First-principles data

Compound & Symmetry & System & Method & Remark & Result & measured \\
\hline
InO$_6$RuSr$_2$ & No. 14 & at 300 K & r²SCAN & - & median free path (heat carriers) 23 nm; median speed (heat carriers) 3.0 km/s; median lifetime (heat carriers) 7.6 ps & - \\
AgC$_3$Zn$_5$ & No. 26 & - & r²SCAN & - & volume 13 Å³ per atom & - \\
C$_{12}$H$_8$AgF$_3$N$_2$O$_4$S & No. 2 & - & r2SCAN+rVV10 & - & mean Bader basin volume (F) 15.1 Å³ & - \\
Co$_2$Pt$_3$Ti$_4$ & No. 164 & - & r²SCAN & - & mean interband ε2 from 800 to 2500 nm 32 & - \\
Cu$_2$MgSe$_2$SiTe$_2$ & No. 42 & - & HSE & without LO-TO splitting & highest zone-center phonon frequency 394 cm⁻¹ & - \\
CaLaPdSn2 & C2/m & - & r²SCAN & - & field gradient Vzz (Ca) 0.85 ×10²¹ V/m²; field gradient's asymmetry (Ca) 0.99; quadrupole coupling size (Ca) 0.836 MHz; highest NQR line (Ca) 0.160 MHz; field gradient Vzz (La) 5.16 ×10²¹ V/m²; field gradient's asymmetry (La) 0.14 & - \\
GaHf$_3$Rh$_6$Zn$_2$ & No. 71 & - & vdW-DF-C09 & doubtful: it includes the strain energy of another functional's geometry & formation energy -0.9 eV per atom & - \\
BaZn2GaAl & I-4m2 & - & r²SCAN & - & quadrupole coupling size (Zn) 1.72 MHz; highest NQR line (Zn) 0.488 MHz; field gradient Vzz (Ga) -4.14 ×10²¹ V/m²; field gradient's asymmetry (Ga) 0.00; quadrupole coupling size (Ga) 17.1 MHz; highest NQR line (Ga) 8.55 MHz & - \\
TiNiIr & P63/mmc & - & r²SCAN & - & elastic constant (C11) 410 GPa; elastic constant (C12) 205 GPa; elastic constant (C13) 135 GPa; elastic constant (C33) 488 GPa; elastic constant (C44) 90.0 GPa & - \\
Sc3HfC2Se2 & P3m1 & - & r²SCAN & - & unscreened plasma energy of free electrons 2.98 eV; least unscreened plasma energy over polarisations 0.65 eV; lowest plasmon 1.03 eV; interband onset 0.35 eV; width of clear window above plasmon 0.36 eV; sunlight absorbed by an opaque piece 62 % & - \\
ScCoTiSi2 & C2/m & +1% biaxial strain in the (100) plane & r²SCAN & - & density of states within about 0.2 eV of the Fermi level 0.558 states/eV per atom; energy relative to the unstrained cell 2.500 meV/atom; mean in-plane stress, positive in tension 2.846 GPa & - \\
MgSSeZn & No. 160 & F atom occupying a S lattice site (F$_\text{S}$), in the growth that favours it most & r2SCAN with HSE06 band edges & further charges may be stable & formation energy with Fermi level in mid gap 1.23 eV & - \\
NbRu5NiAl5 & I-4m2 & - & optB86b-vdW & - & formation energy -0.6 eV per atom & - \\
F$_6$MgRb$_2$Zn & No. 225 & - & vdW-DF3-opt1 & doubtful & hole mass (harmonic mean over directions) 5.226 m_e & - \\
O$_4$VY & No. 141 & Nb atom occupying an Y lattice site (Nb$_\text{Y}$), 1 in 6 & HSE & - & theoretical widest gap near the Fermi level 3.547 eV; theoretical gap between filled and empty levels 0.523 eV & undoped O4VY (I41/amd): optical gap = 4.0 eV (absorption edge, approximate) \\
CuO$_4$PTl & No. 15 & - & r2SCAN+U & - & sizes of spin moments (with spin-orbit coupling, Cu) 0.70 μB & - \\
orthorhombic BaF$_2$ & - & n-type conduction & HSE06 with spin–orbit coupling & - & Seebeck coefficient at 300 K (doping 1e+18 per cm³) -478 μV/K; Seebeck coefficient at 300 K (doping 1e+19 per cm³) -284 μV/K; Seebeck coefficient at 300 K (doping 1e+20 per cm³) -122 μV/K; Seebeck coefficient at 300 K (doping 1e+21 per cm³) -32 μV/K & - \\
SbSrZn & No. 12 & at 300 K & r2SCAN+rVV10 & - & cubic forces at classical thermal displacements percent of harmonic 19; four phonon percent of heat carrying phonons scattering 7; tunnelling percent of conductivity 4 & - \\
CHf$_3$Sb & No. 63 & - & r²SCAN & - & plasma frequency 3.41 eV; rms Fermi velocity 4.54 ×10⁵ m/s; resistivity times mean free path 20.1 ×10⁻¹⁶ Ω m²; lowest plasma frequency 2.52 eV; highest plasma frequency 4.32 eV; resistivity times mean free path along best axis 13.1 ×10⁻¹⁶ Ω m² & - \\
NbC(100)/RbSmSe$_2$(10$\bar{1}$4) interface & - & - & r2SCAN+rVV10 & this method failed a lab check: work of separation & work of separation 0.629 J/m² & - \\
AlSb(001) contacted by Y & - & - & r2SCAN with HSE06 band edges & this method failed a lab check: a barrier's change between two contacts on one III–V crystal; this method failed a lab check: a barrier's change between two nitrides or other such compounds on Si or Ge & electron barrier 0.63 eV; hole barrier 0.94 eV & - \\
Au$_2$NiSn & No. 129 & - & BEEF-vdW & - & bulk modulus 99 GPa & - \\
Ta5Fe & Cmmm & - & HSE & without LO-TO splitting & highest zone-center phonon frequency 217 cm⁻¹ & - \\
ordered W$_{0.25}$Mo$_{0.75}$ & No. 63 & (001) surface plane, WMo$_3$-terminated, with WMo$_3$ beneath & r²SCAN & - & work function 4.7 eV & - \\
HfMnRhZr & No. 216 & - & r²SCAN & - & states at Fermi level with spin-orbit coupling 0.30 per eV per atom; cohesive energy with spin-orbit coupling 5.45 eV/atom & - \\
F$_6$KMn & No. 2 & - & r2SCAN+U & - & hole mass (at 10° from c) 3.1 m_e; hole mass (at 10° from the normal to the bc plane) 19 m_e; hole mass (at 8° from the normal to the ac plane) 23 m_e & - \\
AlGaAs$_2$(110) contacted by Lu & - & - & r²SCAN & - & interface energy -2.27 J/m² & - \\
Cl$_6$GaNaPa & No. 163 & - & r2SCAN+rVV10 & - & nearest neighbours (Pa–Cl) 2.65 Å; nearest neighbours (Na–Cl) 2.77 Å; nearest neighbours (Ga–Cl) 2.97 Å & - \\
Ag$_2$Se$_3$Zr & No. 1 & - & r²SCAN & - & elastic constant (C11) 72.2 GPa; elastic constant (C12) 36.9 GPa; elastic constant (C13) 27.8 GPa; elastic constant (C22) 84.1 GPa; elastic constant (C23) 30.0 GPa; elastic constant (C33) 73.3 GPa & - \\
CdGa$_2$O$_4$ spinel & - & - & r²SCAN & - & net magnetic moment 0.0 μB per atom & - \\
zincblende CdTe & No. 216 & - & PET-OMAD-S (machine-learned potential) & - & shear modulus (Hill average) 13.66 GPa; Young's modulus (Hill average) 36.88 GPa; elastic constant C11 51.67 GPa; elastic constant C12 35.43 GPa; elastic constant C44 19.36 GPa; Poisson's ratio (Hill average) 0.349 & shear modulus = 13.9 GPa (polycrystal), Young's modulus = 35.9 GPa (ceramic, 298 K, hot pressed), C11 = 53.51 GPa (zincblende, 298 K), C12 = 37.4 GPa (293 K), C44 = 19.94 GPa (zincblende, 298 K), Poisson's ratio = 0.4 \\
Hg$_{0.743}$Mg$_{0.257}$Te & No. 216 & randomly mixed alloy & r2SCAN+rVV10 & - & formation energy -0.4 eV per atom & - \\